With r2SCAN, we obtain for Nb9AuIn (space group #107) a ρ of 9.48 g/cc, an energy relative to competing phases of 48 meV/atom, an atomisation energy per atom of 5.83 eV/atom and a DOS at E_F of 0.92 per eV per atom.

Calculations on Ca2Cu2HfS5 (space group C2/m) with r2SCAN+rVV10 yield a ρ of 4.79 g/cc, an energy relative to competing phases of 7 meV/atom and an atomisation energy per atom of 5.08 eV/atom.

Calculations on C4H6CuN3 (space group #122) with r2SCAN+rVV10 yield a ρ of 2.17 g/cc.

With r2SCAN+U, we obtain for HgFeMoO4 (space group #119) a ρ of 4.33 g/cc and an energy relative to competing phases of 93 meV/atom.

Calculations on PdRu2O5 (space group #31) with r2SCAN yield a ρ of 7.42 g/cc, an atomisation energy per atom of 4.71 eV/atom and a DOS at E_F of 0.58 per eV per atom.

Calculations on Hg3TeI4 (space group I-4m2) with r2SCAN+rVV10 yield a ρ of 6.52 g/cc, an energy relative to competing phases of 34 meV/atom and an atomisation energy per atom of 1.60 eV/atom. Experimentally, Hg3TeI4 (cubic, F-43m) has a density of 7.03 g/cm³ (experimental; cell contents Hg2.48Te0.8I3.20).

With r2SCAN, we obtain for IrPt4Ni3 (space group #139) a ρ of 17.62 g/cc, a mean distance to the closest neighbouring atom of 2.639 Å, a unit-cell parameter a of 3.824 Å, a c-axis length of 14.81 Å and a mean distance d_avg of the 12 nearest atoms from the Ir site of 2.701 Å.

Calculations on LaNi2Ge2 (space group #139) with r2SCAN yield a ρ of 7.70 g/cc.

With r2SCAN, we obtain for TiV3O (space group P4mm) a ρ of 5.99 g/cc, an atomisation energy per atom of 5.44 eV/atom and a DOS at E_F of 0.826 per eV per atom.

With r2SCAN+U, we obtain for FeIrO4 (space group #109) a ρ of 8.17 g/cc, an energy relative to competing phases of 8 meV/atom and a DOS at E_F of 0.16 per eV per atom.

Calculations on Co2PdPtGe2 (space group P21/m) with r2SCAN yield a ρ of 11.68 g/cc, an energy relative to competing phases of 126 meV/atom, an atomisation energy per atom of 4.69 eV/atom and a DOS at E_F of 0.34 per eV per atom.

Calculations on Hf2Mo (space group #12) with r2SCAN yield a ρ of 12.76 g/cc, an atomisation energy per atom of 6.17 eV/atom and a DOS at E_F of 0.827 per eV per atom.